First-principles data

Crystal & Symmetry & Theory & Volume [Å³/atom] \\
\hline
Ag$_2$Ga$_6$Al & #187 & DFT-r2SCAN & 17.4 \\